Computed values

crystal, space group, functional, remark, result
FeSbS, No. 31, HSE06, doubtful, unit-cell volume 105.3 Å³; number of formula units Z 2; volume per atom 17.54 Å³
Ca2TiSiO6, Fm-3m, r2SCAN+U, -, unit-cell volume 408.0 Å³; number of atoms in the cell 40; volume per atom 10.20 Å³